| compound | space group | case | method | result |
|---|---|---|---|---|
| LiCd2Al5Te10 | I-4 | - | r2SCAN+rVV10 | volume 32 Å³ per atom |
| TlGaF6 | R-3 | +1.5% (0001) biaxial strain | G0W0+BSE | binding energy of the lowest direct exciton 1.067 eV; energy of the lowest bright exciton 5.992 eV; refractive index at 589 nm with excitons 1.552 |
| Ba4U3O10 | C2 | - | r2SCAN+U | calculated band gap 1.0 eV |
| Ba2WN3 | P-1 | at 600 K | r2SCAN meta-GGA | lattice thermal conductivity within one 100 nm grain (a) 1.1 W/(m K); lattice thermal conductivity within one 100 nm grain (b) 1.1 W/(m K); lattice thermal conductivity within one 100 nm grain (c) 1.3 W/(m K) |